DFT-PBEsol predicts that trigonal Al₆As₅Sb [P3m1, no. 156] (remark: doubtful: two programs disagree under PBEsol) has a volume of the unit cell of 285.9 Å³ and a number of atoms in the cell of 12.
PET-OMat-S (machine-learned potential) gives monoclinic LiMgSc₈Cu₂Zn₄ [P2/m, no. 10] a unit cell volume (Z = 1) of 305.0 Å³.
TM gives orthorhombic Ta₂NbAsSb₂ [Amm2, no. 38] a volume of the unit cell of 232.8 Å³ and a number of atoms in the cell of 12.
PET-OMAD-S (machine-learned potential) gives orthorhombic ordered Sc₀.₇₅In₀.₂₅N [Cmmm, no. 65] a volume of the unit cell (16 atoms) of 183.9 Å³.
DFT-PBEsol predicts that orthorhombic HfTiNbN₃ [Imm2, no. 44] has a unit cell volume (Z = 2) of 125.5 Å³ and a volume per atom of 10.45 Å³.
revTPSS gives titanite (calcium titanium silicate) [C2/c, no. 15] a unit cell volume of 371.8 Å³ and a number of formula units Z of 4.
DFT-r2SCAN gives orthorhombic CsKCuP [Ama2, no. 40] a unit-cell volume (Z = 4) of 480.8 Å³ and a volume per atom of 30.05 Å³.
rev-vdW-DF2 gives hexagonal nickel selenide [P6₃/mmc, no. 194] a conventional cell volume of 61.09 Å³, a number of formula units Z of 2 and a volume per atom of 15.27 Å³.
DFT-r2SCAN predicts that rhombohedral potassium metathioborate [R-3c, no. 167] has a unit cell volume (hexagonal axes) of 1793 Å³, a number of atoms in the cell of 72 and a volume per atom of 24.90 Å³.
DFT-r2SCAN predicts that orthorhombic Ag₃Ga₅ [Imm2, no. 44] has a unit-cell volume of 285.0 Å³ and a number of formula units Z of 2.
DFT-r2SCAN gives monoclinic sodium nitrite [C2/c, no. 15] a unit cell volume (16 atoms) of 207.0 Å³.
DFT-r2SCAN gives tetragonal Sr₄GeS₅ [I4/mmm, no. 139] a unit cell volume of 525.3 Å³ and a number of formula units Z of 2.
optB86b-vdW predicts that tetragonal AuIn₂ [I4/mcm, no. 140] has a unit cell volume of 269.2 Å³, a number of formula units Z of 4 and a volume per atom of 22.43 Å³.
DFT-PBEsol gives tetragonal ScZr₂Pd₂ [I4/mmm, no. 139] a cell volume V of 186.4 Å³ and a number of formula units Z of 2.
DFT-r2SCAN gives Ca2NiGe3 [Pmm2] a conventional cell volume (Z = 1) of 127.3 Å³.
DFT-r2SCAN gives LaCuGa2Si [Imm2] a unit cell volume (10 atoms) of 185.4 Å³.